Q: What does PET-OMAD-S (machine-learned potential) give for TiSn2 (I4/mmm)?
A: The unit cell volume (Z = 2) is 123.0 Å³.

Q: What does r2SCAN give for BaZr3N4 (P63/mmc)?
A: The cell volume V (16 atoms) is 221.1 Å³ and the volume per atom is 13.82 Å³.

Task: estimate the r2SCAN result for AgNbO3 (Pm-3m).
Answer: unit-cell volume (5 atoms) 62.15 Å³

Task: estimate the MACE-MPA-0 (machine-learned potential) result for tetragonal Mn₆ZnGeN₂ (P4/mmm).
Answer: cell volume 111.2 Å³ and number of formula units Z 1

Task: estimate the vdW-DF2 result for orthorhombic AlGaSbAs (Pmm2).
Answer: unit cell volume (4 atoms) 117.8 Å³

Q: What does r2SCAN+U give for orthorhombic KBaFeO₃ (Cmce)?
A: The unit cell volume (48 atoms) is 860.2 Å³.

Task: estimate the r2SCAN+rVV10 result for trigonal ZrMoSe₂Te₂ (P3̄m1).
Answer: conventional cell volume (12 atoms) 305.7 Å³

Q: What does EAM (force field) give for cubic NiCu₂Pt (F4̄3m)?
A: The unit cell volume (16 atoms) is 189.4 Å³ and the volume per atom is 11.84 Å³.

Task: estimate the optPBE-vdW result for hexagonal LaGaAl (P6₃/mmc).
Answer: unit cell volume 149.5 Å³, number of atoms in the cell 6 and volume per atom 24.91 Å³

Task: estimate the PBE result for orthorhombic TiTaAl₂ (Pmmm).
Answer: volume of the unit cell 65.89 Å³, number of atoms in the cell 4 and volume per atom 16.47 Å³

Q: What does PET-MAD-S 1.6 (machine-learned potential) give for orthorhombic MgSeO₄ (Cmcm)?
A: The cell volume (Z = 4) is 290.4 Å³.

Task: estimate the PBE+U result for monoclinic NaCrW₂O₈ (P2/c).
Answer: unit cell volume 294.2 Å³, number of formula units Z 2 and volume per atom 12.26 Å³

Task: estimate the LDA result for tetragonal RuCoAl₂ (P4/mmm).
Answer: volume of the conventional unit cell 48.14 Å³, number of atoms in the cell 4 and volume per atom 12.03 Å³

Task: estimate the r2SCAN result for trigonal AgScO₂ (P3m1).
Answer: cell volume V 61.18 Å³, number of atoms in the cell 4 and volume per atom 15.29 Å³

Q: What does MACE-MPA-0 (machine-learned potential) give for tetragonal Pb₂HfSnO₆ (P4/mmm)?
A: The volume of the conventional unit cell is 141.5 Å³ and the number of formula units Z is 1.

Q: What does rev-vdW-DF2 give for telluronevskite (Bi₃TeSe₂)?
A: The unit-cell volume is 378.6 Å³ and the number of atoms in the cell is 12.

Q: What does r2SCAN give for monoclinic LiP (P2₁/c)?
A: The conventional cell volume (Z = 8) is 250.6 Å³.

Q: What does r2SCAN+rVV10 give for cubic Zn₃Al₂Sn₃As₈ (I4̄3m)?
A: The conventional cell volume is 1563 Å³ and the number of atoms in the cell is 64.

Task: estimate the PBEsol result for V2W2CN (I-4m2).
Answer: volume of the unit cell 134.5 Å³ and number of atoms in the cell 12

Task: estimate the PBEsol result for tetragonal Na₃O₄F (I4/mmm).
Answer: volume of the unit cell 192.5 Å³ and number of formula units Z 2

Task: estimate the r2SCAN result for cubic LiMn₇Se₈ (Fm3̄m).
Answer: cell volume V 1258 Å³ and number of atoms in the cell 64

Q: What does LDA give for rhombohedral PbSn₄Se₅ (R3̄m)?
A: The unit cell volume (hexagonal axes, Z = 3) is 779.1 Å³.

Q: What does PET-OMAD-S (machine-learned potential) give for wolframite-type ScTaO₄?
A: The cell volume V (Z = 2) is 138.6 Å³.

Task: estimate the r2SCAN result for La2O3 (Pnma).
Answer: unit cell volume (20 atoms) 316.9 Å³

Task: estimate the LDA result for PbS (I4/mmm).
Answer: unit cell volume 101.4 Å³, number of atoms in the cell 4 and volume per atom 25.35 Å³

Q: What does r2SCAN give for TaMo7 (Cmmm)?
A: The volume of the conventional unit cell is 254.2 Å³ and the number of atoms in the cell is 16.

Q: What does LDA give for cubic La₂RuAlO₆ (Fm3̄m)?
A: The unit cell volume is 443.8 Å³ and the number of formula units Z is 4.

Task: estimate the PET-OMAD-S (machine-learned potential) result for tetragonal PdAgZn (I4mm).
Answer: unit cell volume 88.40 Å³, number of atoms in the cell 6 and volume per atom 14.73 Å³

Q: What does PBEsol give for orthorhombic Zr₃W₂ (Fmmm) (remark: doubtful: it relaxed to a cell whose proportions differ from the given one's by over 8%)?
A: The unit cell volume is 381.5 Å³, the number of atoms in the cell is 20 and the volume per atom is 19.08 Å³.

Q: What does PBE give for CoNiAl2 (Cmcm)?
A: The volume of the conventional unit cell is 190.2 Å³ and the number of formula units Z is 4.

Q: What does PBEsol give for Ag5BiF8 (C2/m)?
A: The cell volume is 450.3 Å³ and the number of atoms in the cell is 28.

Task: estimate the r2SCAN result for monoclinic Cu₂Cd₅InS₈ (Pm).
Answer: unit cell volume 371.7 Å³, number of atoms in the cell 16 and volume per atom 23.23 Å³